Simulation summary

According to SevenNet-l3i5 (machine-learned potential), CaFe2O4-type strontium scandate has a volume of the conventional unit cell (Z = 4) of 358.8 Å³ and a volume per atom of 12.81 Å³.

At the r2SCAN level, TiRhSi in P-62m shows a volume of the unit cell (Z = 3) of 128.7 Å³ and a volume per atom of 14.30 Å³.

According to HSE06, PdPtAu2Cu2In2 in C222, no. 21 has a cell volume V of 258.6 Å³ and a number of atoms in the cell of 16.

At the r²SCAN+D3(BJ) level, C3H6N6O5 in P21/c shows a conventional cell volume (80 atoms) of 755.6 Å³.